Ti4CuNi [P4/mmm], at 8 GPa; PBEsol+DMFT; electronic specific-heat coefficient γ 10.392 mJ/(mol K²)
CuCo2Ni2 intermetallic [C2/m]; PBEsol+DMFT; electronic specific-heat coefficient γ 68.30 mJ/(mol K²)
Ti5C3P2 [R-3m]; PBEsol+DMFT; electronic specific-heat coefficient γ 13.80 mJ/(mol K²)
ScNi2P2 [I4/mmm], (100) surface, 3.7 Å film; PBEsol+DMFT; electronic specific-heat coefficient γ 6.870 mJ/(mol K²)
WNi3 [P63/mmc], on the lattice of WIr3; PBEsol+DMFT; electronic specific-heat coefficient γ 9.508 mJ/(mol K²)
iron cobalt sulfide (FeCoS2) [P-4m2]; PBEsol+DMFT; electronic specific-heat coefficient γ 6.264 mJ/(mol K²)
L12 Ni3Ge; PBEsol+DMFT; electronic specific-heat coefficient γ 7.824 mJ/(mol K²)
Ba2HfNbO6 [Fm-3m], +3% biaxial strain in the (111) plane; PBEsol+DMFT; electronic specific-heat coefficient γ 13.33 mJ/(mol K²)
Ni2CoCuIn2 intermetallic [P3m1], under biaxial strain of -1.5% in the (0001) plane; PBEsol+DMFT; electronic specific-heat coefficient γ 17.532 mJ/(mol K²)
ordered Al0.5Ga0.5Ni3 [P4/mmm]; PBEsol+DMFT; electronic specific-heat coefficient γ 22.768 mJ/(mol K²)
hcp Rh [P63/mmc], at 8 GPa; PBEsol+DMFT; electronic specific-heat coefficient γ 4.458 mJ/(mol K²) [measured: Rh (fcc, Fm-3m) at ambient pressure: Sommerfeld coefficient = 4.9 mJ/(mol K²)]
Zr2MnRh intermetallic [Cmmm]; PBEsol+DMFT; electronic specific-heat coefficient γ 5.088 mJ/(mol K²)